First-principles data

* Co4PdNi (space group Amm2): PBEsol cell volume (12 atoms) 134.0 Å³